First-principles data

According to DFT-r2SCAN, Zr2NbB6 (P6/mmm) has a Zr 4d projected DOS at the Fermi level (states/eV per Zr atom) of 0.38, a Nb 4d projected DOS at the Fermi level (states/eV per Nb atom) of 0.67 and a B 2p projected DOS at the Fermi level (states/eV per B atom) of 0.077. At the r²SCAN+rVV10 level, Ba4N2HCl (R-3m) shows an in-plane (ab) hole effective mass of 2.1 m0 and a hole effective mass along [001] of 2.8 m0. According to HISS, Tl2Ag2SeTe (P-6m2, no. 187) has a calculated energy gap of 0.44 eV. According to G0W0@PBE, Er2CdS4 (Fd-3m) (on the r2SCAN structure) (remark: 4f levels left out) has a calculated energy gap of 2.42 eV. When it is measured, the band gap is 1.8 eV (spinel). According to EAM (force field), MgTiPtPd (F-43m, no. 216) has a lowest zone-centre optic mode frequency (negative when imaginary) of 115.4 cm⁻¹. At the r²SCAN+rVV10 level, amorphous 75ZrO2-25Y2O3 (mol%) (remark: a learned potential made the glass) shows a mass density (ρ) of 5.39 g cm⁻³. At the DFT-HSE06 level, C6H5N3O (P21/c, no. 14) shows a calculated min. direct gap of 4.15 eV and a calculated band gap including spin-orbit coupling of 4.15 eV. According to DFT-r2SCAN, PrP5 (P21/m, no. 11) has a B/G ratio of 1.75, a longitudinal speed of sound of 5.50 km s⁻¹, a shear-wave speed cs of 3.13 km s⁻¹, a mean sound velocity vm of 3.48 km s⁻¹, a Debye temperature θD of 370 K and a minimum phonon thermal conductivity of 0.84 W/m·K. At the DFT-PBEsol level, CdSbP (C2) (+1.5% uniaxial strain along [100]) shows a lowest zone-centre optic mode frequency (negative when imaginary) of 45.81 cm⁻¹. According to HSE06+D3, CdGa4As4Se (R3m) has a calculated min. direct gap of 1.36 eV, a calculated band gap including spin-orbit coupling of 1.24 eV, a calculated density of 5.55 g cm⁻³ and a formation energy with respect to competing phases of 26 meV/atom. According to DFT-r2SCAN, GdCu4Ag (F-43m, no. 216) (remark: without LO-TO splitting) has a top zone-centre optical mode of 268 cm⁻¹. At the r²SCAN+rVV10 level, Y6PdTe2 (Pnma, no. 62) shows a dNN(Y–Pd) of 2.92 Å and a dNN(Y–Te) of 3.07 Å. According to DFT-PBEsol, GaAl4P5 (I-4m2) has a static k value of 10.9. At the r²SCAN+rVV10 level, GaSiTe4 (I-4, no. 82) shows a calculated energy gap of 0.00 eV. At the DFT-r2SCAN level, K2Ge(IO3)6 (R-3, no. 148) shows a frequency of the strongest IR mode of 666 cm⁻¹, an intensity of the strongest IR band of 5128 km/mol, a sum of infrared (IR) band intensities of 18569 km/mol and a highest LO frequency of the IR-active modes of 833 cm⁻¹. According to r²SCAN+rVV10, Cs3YBi2S6 (C2/m, no. 12) has a hole effective mass at 5 degrees from the crystallographic a direction of 0.79 m0, an effective hole mass parallel to b of 0.96 m0 and a mh* (5° from c*) of 6.0 m0. According to r²SCAN+rVV10, K2PbCeBr8 (P2/m) has an E_hull of 79 meV/atom, an atomization energy per atom of 3.37 eV/atom, a calculated density of 3.92 g cm⁻³ and a ΔHf (incl. SOC) of -1.587 eV/atom. According to r²SCAN+U, Ba2VO4 (I4/mmm, no. 139) has a formation energy from the elements of -2.94 eV/atom. According to r²SCAN+U, Na4NiO4 (P-1, no. 2) has a mean atomic volume of 13.4 A^3/atom. According to DFT-HSE06, Ir replacing Ru (IrRu) in FeSi-type RuSi (6.25% Ir doping) has a calculated energy gap between occupied and unoccupied states of 0.000 eV, a cell spin magnetic moment of 1 Bohr magnetons and a highest spin moment of any atom of 0.213 Bohr magnetons. At the r²SCAN+rVV10 level, RbPbIBr2 (P4/mbm) shows an E_hull of 41 meV/atom, an atomization energy per atom of 2.98 eV/atom, a calculated density of 4.78 g cm⁻³ and a ΔHf (incl. SOC) of -1.258 eV/atom. At the DFT-r2SCAN level, the (110) surface of Ti3Si (P42/n) (ending in 2 Ti over Si) shows a direction-averaged surface stress (tensile positive) of -0.3 N/m. At the DFT-r2SCAN level, Nb2MoRh (P4/mmm) (remark: metallic, and in good metals electrons carry most of the heat) shows a B/G ratio of 2.89, a longitudinal speed of sound of 5.85 km s⁻¹, a shear-wave speed cs of 2.85 km s⁻¹, a mean sound velocity vm of 3.20 km s⁻¹, a Debye temperature θD of 376 K and a minimum phonon thermal conductivity of 1.0 W/m·K. At the r²SCAN+rVV10 level, Rb2YbCdAs2 (P-4m2, no. 115) shows a calculated min. direct gap of 0.19 eV and a calculated band gap including spin-orbit coupling of 0.00 eV. At the DFT-r2SCAN level, LaCuZn11 (C2/m, no. 12) shows a dNN(Cu–Zn) of 2.52 Å, a first-neighbor distance r(Zn–Zn) of 2.52 Å and a dNN(La–Zn) of 3.18 Å. According to DFT-r2SCAN, LaPdAgAu (R3m, no. 160) has an ε2 at 3 eV excluding the intraband (Drude) term of 9.4 and an ε2 at 5 eV excluding the intraband (Drude) term of 6.6. At the DFT-r2SCAN level, Ca3Ir4Sn4 (I-43m, no. 217) shows a volume-normalized absorption cross section of a small nanosphere in water (400–700 nm) of 15 μm²/μm³ and a volume-normalized absorption cross section of a small nanosphere in water (700–1350 nm) of 7.7 μm²/μm³. At the DFT-r2SCAN level, Mg2In3Sn2 (P-1) shows a formation energy from the elements of -0.01 eV/atom. According to DFT-r2SCAN, LaYCu (I4mm, no. 107) has a ħω_p (intraband, unscreened) of 3.10 eV, a minimum unscreened plasma energy over polarizations of 2.25 eV, a lowest volume plasmon energy Ep of 11.36 eV, a plasmonic FOM (−Re ε/Im ε) at 633 nm of 0.40, an opaque-surface solar absorptance α_sol of 38 % and a visible light transmittance of a 10 nm film of 30 %. According to DFT-r2SCAN, a (100)-oriented SrLaC4 surface (I41/amd, no. 141) has a surface energy per unit area of 0.52 J m⁻². At the DFT-HSE06 level, CoSO4 (I-4, no. 82) shows a calculated energy gap of 5.24 eV. At the DFT-HSE06 level, IrPdP (P4/nmm, no. 129) shows a calculated energy gap of 0.00 eV.